Simulation summary

[RPA@PBEsol] ZrV3Ru4 (Im-3m) (remark: doubtful: it includes the strain energy of another functional's geometry): ΔHf = -0.33 eV per atom
[r2SCAN meta-GGA] tetragonal Hf₂N (P4₂/mnm, No. 136): ΔHf = -1.35 eV per atom
[r2SCAN meta-GGA] rhombohedral Sr₃YPt₈ (R3m, No. 160): ΔHf = -0.98 eV per atom
[r2SCAN meta-GGA] rhombohedral Ba₂GaNbO₆ (R-3m, No. 166): ΔHf = -2.90 eV per atom
[r²SCAN+rVV10] orthorhombic CsMg(NH)(NH₂) (Pnma, No. 62): ΔHf = -0.61 eV per atom
[DFT (PBEsol)] monoclinic La₂FeRu₂Ni (C2/m, No. 12): ΔHf = -0.14 eV per atom
[OFR2] rhombohedral Hf₂NbSe₆ (R-3, No. 148) (remark: doubtful: it includes the strain energy of another functional's geometry): ΔHf = -1.23 eV per atom
[GAM] monoclinic TiWNi₂Si₂ (P2₁/m, No. 11) (remark: doubtful: it includes the strain energy of another functional's geometry): ΔHf = -0.86 eV per atom